[PBEsol] tetragonal NiP₂Zr (P4/nmm, tetragonal), (100) slab, film 3.6 angstroms in thickness: workfunction = 4.55 eV
[HSE06] monoclinic Bi₂La₄Sb₂YZr₃ (C2, monoclinic): density of states within about 0.4 eV of the Fermi energy = 1.045 states/eV per atom
[r2SCAN+rVV10] NiAl(110)/HfSi₂(101) (remark: this method failed its lab check): ideal work of separation = 2.71 J m⁻², work of adhesion (lesser of the work of separation and twice the metal surface energy) = 2.71 J m⁻², Young's contact angle = 69 deg
[r2SCAN] orthorhombic Ca₂N₄SrW (Pmn2₁, orthorhombic), temp. 300 K: median free path of the heat carriers = 52 nm, median vg (heat carriers) = 2.6 km/s, κ-weighted median phonon relaxation time = 19 ps
[r2SCAN] Ti3O3N2 (Cmcm): electron DOS mass = 1.63 m_e, DOS effective mass md* for holes = 0.95 m_e, smallest splitting between the lowest and next conduction bands near the conduction band minimum = 0.04 eV, electron effective mass in the lightest direction = 0.50 m_e, maximum directional electron effective mass = 3.68 m_e, energy separation between the CBM and the opposite-spin conduction band edge = 0.00 eV
[HSE06] tetragonal Ba₂O₈Si₂Ti (P4bm, tetragonal), Si 2p3/2 XPS peak: binding energy relative to the valence band maximum = 98.07 eV
[r2SCAN+rVV10] monoclinic ordered ZnTe₀.₅Se₀.₅ (Cm, monoclinic), (301̄) slab, outermost layer Zn, subsurface Zn₃Te₂Se₂, from the bulk band edges: surface electron affinity (EA) = 3.90 eV
[r2SCAN] monoclinic SbZr₅ (C2/m, monoclinic): R(450 nm) = 53 %, R(550 nm) = 52 %, R(633 nm) = 57 %, R(650 nm) = 58 %
[HSE06+D3(BJ)] Cu2Br3Cl (Pm), on the lattice of Ag2Br3Cl: magnetic moment = 0.33 μ_B/atom
[r2SCAN] monoclinic GeO₃Ru (P2₁/c, monoclinic): average volume per atom = 10.1 Å^3/atom
[HSE06 with spin–orbit coupling] rhombohedral GeSb₂Se₄ (R3̄m, rhombohedral): intrinsic carrier concentration at 300 K = 5.6e+15 cm^-3, intrinsic carrier concentration at 600 K = 3.8e+17 cm^-3, intrinsic carrier concentration at 900 K = 2.8e+18 cm^-3
[AM05] tetragonal GeO₈Si₂Sn (P4̄, tetragonal), V_O[0] center (next to 1 Si), 24-atom supercell, referenced to the pure elements (remark: doubtful: it includes the strain energy of another functional's geometry): formation enthalpy = 3.21 eV